Calculated properties

Formula, Space group, Case, Functional, Remark, Result
C₄H₈BF₄N₅, P-1, -, r²SCAN+rVV10, -, field gradient Vzz (B) 0.148 ×10²¹ V/m²; field gradient's asymmetry (B) 0.85; quadrupole coupling size (B) 0.145 MHz; highest NQR line (B) 0.081 MHz
CrRh₂, I4₁/amd, "(001) face, 11.3 Å thick film", PBEsol, -, density of states within about 0.2 eV of the Fermi level 1.168 states/eV per atom; spin polarisation near the Fermi level 39.36 %; largest spin moment on one atom 2.679 μB
Sr₂AuAsO₆, C2/m, biaxially strained by +1.5% in the (010) plane, LMBJ, doubtful, hole mass (harmonic mean over directions) 3.522 m_e
Zr₂NbNi₂, Immm, -, LDA, doubtful: it includes the strain energy of another functional's geometry, energy of formation -0.23 eV per atom
Ag₅Au₄In, C2/m, -, r²SCAN, -, calculated band gap 0.00 eV
beta-oxygen (O), -, -, HSE06+D3(BJ), -, calculated band gap 4.43 eV
Pb₃As₄, P-43m, -, rev-vdW-DF2, -, lowest optical phonon at the zone centre (negative if imaginary) 40.52 cm⁻¹
SrBiO₂Br, Cmcm, 300 K, r²SCAN, -, lattice thermal conductivity within one 100 nm grain (a) 2.8 W/(m K); lattice thermal conductivity within one 100 nm grain (b) 0.73 W/(m K); lattice thermal conductivity within one 100 nm grain (c) 4.6 W/(m K)
SrYSi3, Cmcm, -, r²SCAN, -, states at the Fermi level 0.47 per eV per atom
ZrTi2Fe3, P4/mmm, -, r²SCAN, -, interband ε2 (3 eV) 19; interband ε2 (5 eV) 8.9
FeCoP₂, Pmc2₁, -, r²SCAN, -, energy of formation -0.48 eV per atom
NdAgPb, P6₃mc, -, HSE06, -, undoped Seebeck coefficient (300 K) -17 μV/K; undoped Seebeck coefficient (600 K) -26 μV/K; undoped Seebeck coefficient (900 K) -29 μV/K